DFT results

crystal, space group, system, functional, remark, computed energy gap [eV]
LiCuO2, C2/m, -, an optimally tuned hybrid with spin-orbit coupling, -, 2.21
AgGaP2S6, P-31c, -, HSE, -, 1.98
Be1 Mn1 V1, "Ama2, No. 40", "(010) face, 3.9 Å thick layer", GGA-PBEsol, doubtful, 0.00
Mg1 O2 Sn1, "P-4m2, No. 115", in the unit cell of MgZnO2, SCAN, -, 0.00